* Sr₂Pt₅Ge₃ (space group Ibam): r²SCAN conventional cell volume (Z = 4) 796.0 Å³
* Sr2Pd4BiAsP2 (space group Amm2): SCAN conventional cell volume 404.0 Å³, number of formula units Z 2
* V₅Pt (space group P1̄): HSE conventional cell volume (Z = 1) 79.36 Å³
* V₃Mn₂ReCo₃Pt₃ (space group P1̄): r²SCAN (remark: doubtful) conventional cell volume (12 atoms) 161.0 Å³
* InMo6S8 (space group R-3): r²SCAN conventional cell volume (hexagonal axes) 835.2 Å³, number of atoms in the cell 45, volume per atom 18.56 Å³
* Mg₂TiO₄ (space group Imma): MACE-MPA-0 (machine-learned potential) conventional cell volume 620.5 Å³, number of formula units Z 8
* TiPd12Sn3 (space group P4/mmm): r²SCAN conventional cell volume (Z = 1) 251.2 Å³
* YScAl₃N₅ (space group Imm2): GGA-PBEsol conventional cell volume (20 atoms) 206.1 Å³, volume per atom 10.31 Å³
* ZrSi₂O₆ (space group C222): PET-OMat-S (machine-learned potential) conventional cell volume (Z = 2) 313.7 Å³
* Y₂ZrZn (space group P4mm): DFT-LDA conventional cell volume 92.62 Å³, number of formula units Z 1
* FeMn₂CSn (space group P4/mmm): revTPSS conventional cell volume (5 atoms) 56.66 Å³
* Hg3TeSe2 (space group Cc): r²SCAN+rVV10 conventional cell volume 739.4 Å³, number of atoms in the cell 24, volume per atom 30.81 Å³